| formula | symmetry | system | functional | calculated E_gap [eV] |
|---|---|---|---|---|
| FeNi2Zn | P4/mmm | - | DFT-HSE06 | 0.00 |
| lithium hexahydridoplatinate(IV) | Fm-3m | ε_biax = +3.6% in the (001) plane, all other strains zero | DFT-HSE06 | 4.00 |
| C12H6O4·2H2O | P-1 | - | r²SCAN+rVV10 | 2.79 |
| Zr4Te7Se | P3m1 | - | HSE06+D3(BJ) | 0.00 |